Formula; Space group; System; Functional; Remark; Result
SrPbF4; P4/mmm, no. 123; -; r²SCAN shifted to the HSE06 gap with spin–orbit coupling; -; "direct optical absorption onset E_onset at 1 μm⁻¹ 6.08 eV; calculated energy difference ΔE (absorption onset minus band gap) 0.83 eV; direct optical absorption onset E_onset at 10 μm⁻¹ 6.12 eV; direct contribution to the absorption coefficient at 589 nm 0.00 per μm; ideal PCE at 0.5 μm absorber thickness (direct transitions only) 0.0 %"
ZnIn2SnP4; I-42m, no. 121; point defect Al_Zn, in the growth that favours it most; r²SCAN with HSE06 band edges; -; defect formation energy at mid-gap 0.02 eV
Fe6RhGe; P4/mmm, no. 123; -; r²SCAN, from the optical spectrum; -; intraband plasma frequency 5.04 eV
L12 Ni3Pt; Pm-3m, no. 221; isolated Ta solute atom; r2SCAN; it replaces Ni; "solution energy at the solubility limit 0.71 eV; volume change ΔV 6.8 Å³ per solute atom; solute magnetic moment -0.1 μB"
KBa2O6Br; R-3, no. 148; on the lattice of KBa2O6I; r²SCAN50; -; calculated energy gap 6.79 eV
Ca2Rh5AlB2; P4/mbm, no. 127; -; r2SCAN; -; "shear modulus G 82.7 GPa; Young's modulus 212 GPa; Poisson ratio (ν) 0.29; mass density 7.75 g cm⁻³; modulus of hydrostatic compression 165 GPa; A^U 0.22"
Ru2AgNi; P4mm; -; MACE-MPA-0 (machine-learned potential); -; lowest ω_opt(Γ) (< 0 if imaginary) 84.18 cm^-1
TiTaC; R3m, no. 160; -; r2SCAN; -; average volume per atom 13.5 Å3/atom
orthorhombic cesium lead bromide; Pnma, no. 62; -0.8% uniaxial strain along [001]; r2SCAN; -; "lowest ω_opt(Γ) (< 0 if imaginary) 19.44 cm^-1; average electronic part of the relative permittivity 3.645; direction-averaged n(0) 1.909"
Co21Ga1.5Ti0.5B6; Fm-3m, no. 225; random solid solution; r2SCAN; -; average volume per atom 9.7 Å3/atom
DyNiGa; Pnma, no. 62; -; r2SCAN; -; "plasma frequency ω_p 3.43 eV; root-mean-square Fermi velocity 3.73 ×10⁵ m/s; interconnect figure of merit ρλ 16.6 ×10⁻¹⁶ Ω m²; ω_p,min 2.77 eV; ħω_p (max) 3.94 eV; resistivity × MFP along the best axis 13.0 ×10⁻¹⁶ Ω m²"
K2LiGdCl6; Fm-3m, no. 225; -; r²SCAN+rVV10; -; "energy above the ground-state hull 62 meV per atom; cohesive energy of the solid 3.97 eV atom⁻¹; mass density 2.82 g cm⁻³"
a-Si0.46Al0.31Mg0.23O1.615; -; -; r²SCAN+rVV10; a learned potential made the glass; "high-frequency dielectric constant 2.49; relative permittivity ε_r (static) 6.54"
tetragonal tungsten(VI) oxide; P4/ncc, no. 130; -3% uniaxial strain along [110]; PBEsol; without LO-TO splitting; maximum zone-center phonon frequency (no LO-TO splitting) 1064 cm^-1
Co2UN2; P4mm, no. 99; -; r2SCAN; the magnetic order is undecided; "maximum atomic magnetic moment μ_max 2.05 μB; magnetic polarization J 0.60 T; Fermi-level spin polarization magnitude 72 %"
ZnMnSe2; P3m1, no. 156; -; r2SCAN; -; "Δa/a (%) per 1% ΔV/V 0.37; percent c-axis strain at 1% volumetric strain 0.26"